Calculated properties

## calcium indium oxide [Fd-3m], hole transport
HSE06 + spin-orbit coupling results
peak relaxation-time-normalized power factor at 300 K: 39 ×10¹⁰ W/(m K² s)
peak relaxation-time-normalized power factor at 600 K: 47 ×10¹⁰ W/(m K² s)
peak relaxation-time-normalized power factor at 900 K: 45 ×10¹⁰ W/(m K² s)

## Pd-Cu-Zn-Al compound Pd₂CuZn₂Al [Pmc2₁]
r²SCAN results
atomic volume: 13.6 Å³ per atom

## Sc-Co-Ru compound Sc₆Co₂Ru [Immm]
r²SCAN results
remark: the magnetic order is undecided
net magnetization: 0.01 μB per atom

## Pd2AuCu3 [P4/mmm], Pt substituting for Pd, 1 in 8
r²SCAN results
cell parameter a: 3.045 Å
unit-cell parameter c: 8.820 Å
average nearest-neighbor distance at the 14-coordinate dopant site: 2.767 Å
volumetric strain based on volume per atom: 0.078 %